First-principles data

| formula | space group | functional | result |
|---|---|---|---|
| Ti2MoCo | P4/mmm | DFT (r2SCAN) | (ρλ)_max (worst transport axis) 29.3 ×10⁻¹⁶ Ω m² |
| Co5Ni6Ir | Immm, orthorhombic | DFT (r2SCAN) | (ρλ)_max (worst transport axis) 9.27 ×10⁻¹⁶ Ω m²; transport spin polarization 37 % |